Ta2BaP2 (space group I4/mmm, tetragonal) | GGA-PBEsol | unit cell volume: 213.0 Å³ | number of formula units Z: 2
Sn6V6Eu (space group P6/mmm, hexagonal) | PBE+U | unit cell volume (13 atoms): 248.3 Å³
LiSr2AsO (space group P4/mmm) | r²SCAN | unit cell volume (Z = 1): 106.1 Å³ | volume per atom: 21.22 Å³
GaTa (space group Cmcm, orthorhombic) | r²SCAN | unit cell volume (Z = 4): 129.4 Å³
Sn4Se5S3 (space group Cm, monoclinic) | r2SCAN+D3(BJ) | unit cell volume: 602.7 Å³ | number of formula units Z: 2
AgLiTl2IBrCl2 (space group Pmm2, orthorhombic) | BEEF-vdW | unit cell volume: 260.2 Å³ | number of formula units Z: 1 | volume per atom: 32.53 Å³
NiFeMn2B4 (space group Pmma, orthorhombic) | r²SCAN | unit cell volume (16 atoms): 132.3 Å³
IrS2 (space group P42/mnm, tetragonal) | GGA-PBEsol | unit cell volume: 103.4 Å³ | number of atoms in the cell: 6
Al3BSb4 (space group R3m, rhombohedral) | GGA-PBEsol | unit cell volume (hexagonal axes): 632.3 Å³ | number of formula units Z: 3 | volume per atom: 26.35 Å³
Cu5Zn7Ca2Ge4 (space group Fmm2, orthorhombic) | r²SCAN | unit cell volume: 1142 Å³ | number of formula units Z: 4
Ag2ZrS3 (space group C2/m) | r²SCAN | unit cell volume (Z = 4): 520.3 Å³
TiO2 (space group P-31m) | HSE | unit cell volume: 367.2 Å³ | number of formula units Z: 12
SnTiSr2O6 (space group P4/mmm, tetragonal) | PBE+U | unit cell volume (10 atoms): 130.8 Å³
ordered PtCd0.5Zn0.5 (space group P4/mmm, tetragonal) | GGA-PBE | unit cell volume: 64.07 Å³ | number of atoms in the cell: 4
GaInTe5 (space group I-4, tetragonal) | GGA-PBEsol | unit cell volume: 443.6 Å³ | number of formula units Z: 2
zincblende InP | PBEsol+D3 | unit cell volume (Z = 4): 202.7 Å³ | volume per atom: 25.33 Å³